Computed values

Compound; Space group; Case; Theory; Frequency below which heat is carried (50%) [cm-1]; Frequency below which heat is carried (90%) [cm-1]
orthorhombic ZnGeN2; Pna21; at 300 K; DFT-r2SCAN; 73; 131